When amorphous 38.1Ta₂O₅-41.3HfO₂-11.9La₂O₃-8.7Nb₂O₅ (mol%) is calculated with r²SCAN+rVV10 (remark: a learned potential made the glass), the Cahill-Pohl minimum thermal conductivity at 300 K is 0.79 W/(m K), the Cahill-Pohl minimum thermal conductivity at high temperature is 0.85 W/(m K), the longitudinal speed of sound is 4.20 km/s and the transverse speed of sound is 2.26 km/s.